Ga2MgO6Te in C2/c, No. 15, 300 K by r2SCAN → 50% quantile of the κL-weighted phonon frequency distribution 59 cm^-1, 90% quantile of the κL-weighted phonon frequency distribution 163 cm^-1
CuHfMnS4 in Imma, No. 74, 300 K by r2SCAN → 50% quantile of the κL-weighted phonon frequency distribution 35 cm^-1, 90% quantile of the κL-weighted phonon frequency distribution 101 cm^-1
Cd2Sn2AsP3 in C2, at 300 K by r2SCAN+rVV10 → 50% quantile of the κL-weighted phonon frequency distribution 34 cm^-1, 90% quantile of the κL-weighted phonon frequency distribution 79 cm^-1
CuMgZn2Se4 in I-42m, at 300 K by r2SCAN → 50% quantile of the κL-weighted phonon frequency distribution 36 cm^-1, 90% quantile of the κL-weighted phonon frequency distribution 82 cm^-1
BaAu2SiSe4 in I222, at 300 K by r2SCAN+rVV10 → 50% quantile of the κL-weighted phonon frequency distribution 26 cm^-1, 90% quantile of the κL-weighted phonon frequency distribution 71 cm^-1
Mg2NiO3 in P-3m1, No. 164, 300 K by r2SCAN+U → 50% quantile of the κL-weighted phonon frequency distribution 123 cm^-1, 90% quantile of the κL-weighted phonon frequency distribution 347 cm^-1
CuPtRhS4 in Imma, No. 74, 300 K by r2SCAN → 50% quantile of the κL-weighted phonon frequency distribution 56 cm^-1, 90% quantile of the κL-weighted phonon frequency distribution 99 cm^-1
spinel MgO4Rh2 in Fd-3m, No. 227, 600 K by r2SCAN → 50% quantile of the κL-weighted phonon frequency distribution 81 cm^-1, 90% quantile of the κL-weighted phonon frequency distribution 187 cm^-1
Mg2ZnTe3 in Cc, at 300 K by r2SCAN+rVV10 → 50% quantile of the κL-weighted phonon frequency distribution 30 cm^-1, 90% quantile of the κL-weighted phonon frequency distribution 69 cm^-1
As4Ba2CaIn2 in C2/m, No. 12, 300 K by r2SCAN+rVV10 → 50% quantile of the κL-weighted phonon frequency distribution 36 cm^-1, 90% quantile of the κL-weighted phonon frequency distribution 93 cm^-1
Ba3N2O12Si6 in P-3, No. 147, 600 K by r2SCAN → 50% quantile of the κL-weighted phonon frequency distribution 79 cm^-1, 90% quantile of the κL-weighted phonon frequency distribution 580 cm^-1
Nb5Ge3 in I4/mcm, at 300 K by r2SCAN → 50% quantile of the κL-weighted phonon frequency distribution 91 cm^-1, 90% quantile of the κL-weighted phonon frequency distribution 193 cm^-1
Fe3Al2Si3 in P-1, at 300 K by r2SCAN → 50% quantile of the κL-weighted phonon frequency distribution 96 cm^-1, 90% quantile of the κL-weighted phonon frequency distribution 252 cm^-1
β1-F6K2Th, 300 K by r2SCAN → 50% quantile of the κL-weighted phonon frequency distribution 48 cm^-1, 90% quantile of the κL-weighted phonon frequency distribution 228 cm^-1
Gd2HfO5 in Cmcm, No. 63, 600 K by r2SCAN → 50% quantile of the κL-weighted phonon frequency distribution 55 cm^-1, 90% quantile of the κL-weighted phonon frequency distribution 181 cm^-1
scandium sesquitelluride (Sc2Te3) in Immm, No. 71, 300 K by r2SCAN+rVV10 → 50% quantile of the κL-weighted phonon frequency distribution 46 cm^-1, 90% quantile of the κL-weighted phonon frequency distribution 114 cm^-1
KOTl in C2/m, No. 12, 300 K by r2SCAN+rVV10 → 50% quantile of the κL-weighted phonon frequency distribution 31 cm^-1, 90% quantile of the κL-weighted phonon frequency distribution 103 cm^-1
CaAl2Se4 in Cccm, at 600 K by r2SCAN+rVV10 → 50% quantile of the κL-weighted phonon frequency distribution 53 cm^-1, 90% quantile of the κL-weighted phonon frequency distribution 200 cm^-1
CrGaGeO6 in P42nm, No. 102, 300 K by r2SCAN+U → 50% quantile of the κL-weighted phonon frequency distribution 99 cm^-1, 90% quantile of the κL-weighted phonon frequency distribution 244 cm^-1
Cr2O5Ti in Cmcm, No. 63, 600 K by r2SCAN+U → 50% quantile of the κL-weighted phonon frequency distribution 91 cm^-1, 90% quantile of the κL-weighted phonon frequency distribution 285 cm^-1
BaNiO5Tb2 in Immm, No. 71, 300 K by r2SCAN+U → 50% quantile of the κL-weighted phonon frequency distribution 65 cm^-1, 90% quantile of the κL-weighted phonon frequency distribution 270 cm^-1
GeK3Se3 in C2/m, No. 12, 300 K by r2SCAN+rVV10 → 50% quantile of the κL-weighted phonon frequency distribution 29 cm^-1, 90% quantile of the κL-weighted phonon frequency distribution 113 cm^-1
Ca6HfS8 in Fm-3m, No. 225, 600 K by r2SCAN → 50% quantile of the κL-weighted phonon frequency distribution 59 cm^-1, 90% quantile of the κL-weighted phonon frequency distribution 180 cm^-1
BiNbO6Ti in P1, No. 1, 300 K by r2SCAN → 50% quantile of the κL-weighted phonon frequency distribution 42 cm^-1, 90% quantile of the κL-weighted phonon frequency distribution 252 cm^-1
Fe2RaSe4 in I4/m, No. 87, 600 K by r2SCAN+rVV10 → 50% quantile of the κL-weighted phonon frequency distribution 73 cm^-1, 90% quantile of the κL-weighted phonon frequency distribution 264 cm^-1
N4P2Sn in Cmm2, No. 35, 300 K by r2SCAN → 50% quantile of the κL-weighted phonon frequency distribution 52 cm^-1, 90% quantile of the κL-weighted phonon frequency distribution 140 cm^-1
AlCrNiO4 in P41, No. 76, 300 K by r2SCAN+U → 50% quantile of the κL-weighted phonon frequency distribution 92 cm^-1, 90% quantile of the κL-weighted phonon frequency distribution 281 cm^-1
Sr2InRuO6 in P21/c, at 600 K by r2SCAN → 50% quantile of the κL-weighted phonon frequency distribution 62 cm^-1, 90% quantile of the κL-weighted phonon frequency distribution 259 cm^-1
Se4V2Zr in Cm, No. 8, 300 K by r2SCAN → 50% quantile of the κL-weighted phonon frequency distribution 54 cm^-1, 90% quantile of the κL-weighted phonon frequency distribution 120 cm^-1
AlGaMgSe2Te2 in C2, No. 5, 600 K by r2SCAN+rVV10 → 50% quantile of the κL-weighted phonon frequency distribution 35 cm^-1, 90% quantile of the κL-weighted phonon frequency distribution 80 cm^-1
Ca3Al2As4 in Pnnm, at 300 K by r2SCAN → 50% quantile of the κL-weighted phonon frequency distribution 61 cm^-1, 90% quantile of the κL-weighted phonon frequency distribution 152 cm^-1
Cu2MgO4 in I41/a, at 600 K by r2SCAN → 50% quantile of the κL-weighted phonon frequency distribution 79 cm^-1, 90% quantile of the κL-weighted phonon frequency distribution 335 cm^-1